Computed values

According to DFT-r2SCAN, Si: the Si(001) surface with 2 As, 1 P and 1 H added, structure f4c038 has an energy difference ΔE with respect to the starting configuration of -0.79 eV.